Simulation summary

Within DFT-r2SCAN, SrMgSnSe4 (Fdd2) is found to have a cell volume V (Z = 32) of 6548 Å³ and a volume per atom of 29.23 Å³.

Na3CoCr3O8 (R-3m) was studied in r²SCAN+U, where its cell volume V (hexagonal axes, Z = 3) equals 477.9 Å³.